Computed values

laitakarite (Bi4Se3) | GFN1-xTB (tight binding) | cell volume V (hexagonal axes): 576.6 Å³ | number of atoms in the cell: 21
ordered Ta0.5Nb0.5W3 (Cmmm, No. 65) | HSE06 | unit cell volume (16 atoms): 259.7 Å³ | volume per atom: 16.23 Å³
Zr2B (P63/mmc) | r2SCAN | cell volume V: 204.2 Å³ | number of atoms in the cell: 12
VMoGeSi3 (Amm2, No. 38) | PET-OMat-S (machine-learned potential) | cell volume V (Z = 2): 164.6 Å³
Y2AuAg (Amm2, No. 38) | SOGGA | volume of the conventional unit cell: 184.9 Å³ | number of atoms in the cell: 8
Cs2CaTe2 (Ibam, No. 72) | r2SCAN | unit cell volume: 1014 Å³ | number of atoms in the cell: 20
NaGeSb (R3m, No. 160) | N12 | cell volume (hexagonal axes, 9 atoms): 246.8 Å³
MgCoAu2B (P4/mmm, No. 123) | r2SCAN | cell volume: 73.91 Å³ | number of formula units Z: 1
NaLiH4N2 (Fdd2, No. 43) | PBEsol+D3 | cell volume V (64 atoms): 537.0 Å³ | volume per atom: 8.390 Å³
BaSrTi2O6 (I4mm, No. 107) | rigid-ion Morse (force field) (remark: doubtful) | unit cell volume: 249.2 Å³ | number of atoms in the cell: 20
KICl2 (R-3m, No. 166) | PBE | unit cell volume (hexagonal axes, Z = 9): 1561 Å³ | volume per atom: 43.37 Å³
ZrCu2Ga (P4/mmm, No. 123) | optB86b-vdW | cell volume (4 atoms): 61.93 Å³
La2Ni2In (Pbam, No. 55) | PBE | unit cell volume: 460.2 Å³ | number of atoms in the cell: 20
Mo2SiSe2S4 (P-3m1, No. 164) | r2SCAN+rVV10 | volume of the unit cell (9 atoms): 170.4 Å³ | volume per atom: 18.93 Å³
YMg2NiAl2 (Cmcm) | PBE | unit cell volume (24 atoms): 465.8 Å³
CsScPuBr6 (C2, No. 5) | r2SCAN+rVV10 | unit cell volume (Z = 4): 1450 Å³ | volume per atom: 40.27 Å³